* La6ZnSb15 (Imm2): r²SCAN+rVV10 unit cell volume (44 atoms) 1316 Å³
* rhombohedral intermetallic CuInSn (R3m): r2SCAN unit cell volume (hexagonal axes, 9 atoms) 193.4 Å³